DFT results

DFT (r2SCAN) predicts that Sr2GaTiO6 in Fm-3m has a Sr 4d partial density of states at the Fermi level per eV per Sr atom of 0.035, a Ga 4s partial density of states at the Fermi level per eV per Ga atom of 0.00, a Ga 4p partial density of states at the Fermi level per eV per Ga atom of 0.010, a Ti 3d partial density of states at the Fermi level per eV per Ti atom of 0.015 and an O 2p partial density of states at the Fermi level per eV per O atom of 0.65.
r2SCAN + spin-orbit coupling gives holes in Ba2H3Br in P-3m1 a maximum PF/τ at 300 K of 7.2 ×10¹⁰ W/(m K² s), a maximum PF/τ at 600 K of 14 ×10¹⁰ W/(m K² s) and a maximum PF/τ at 900 K of 20 ×10¹⁰ W/(m K² s).
hybrid DFT (HSE06) predicts that TaBiV2O10 in Amm2 has a calculated minimum direct energy gap of 2.492 eV.
HLE17 predicts that LuSc3O6 in R-3 (remark: doubtful) has a m_e* of 1.82 m_0.
DFT (r2SCAN) gives Cu2TiIn in P6_3/mmc an interband imaginary permittivity ε″ at 3 eV of 14 and an interband imaginary permittivity ε″ at 5 eV of 11.
DFT (r2SCAN) predicts that Na2MgGeO4 in Pc has a bulk/shear modulus ratio of 2.27, a compressional wave velocity of 6.06 km s⁻¹, a v_t of 3.19 km s⁻¹, an average elastic wave velocity v_m of 3.57 km s⁻¹, a Θ_D of 448 K and a κ_L,min of 1.2 W/mK.
r2SCAN+U predicts that SrNp2F11 in Ibam has a plasma energy of 0.43 eV, a root-mean-square Fermi velocity of 0.59 ×10⁵ m/s, a ρ·λ of 169 ×10⁻¹⁶ Ω m², a minimum plasma energy ħω_p of 0.09 eV, an ω_p,max of 0.71 eV and a resistivity–mean free path product along the best axis of 63.8 ×10⁻¹⁶ Ω m².
r2SCAN+rVV10 gives BaAsS3 in P2_1/c an avg. Bader vol. (Ba) of 26.8 Å³, an avg. Bader vol. (As) of 15.2 Å³ and an avg. Bader vol. (S) of 31.3 Å³.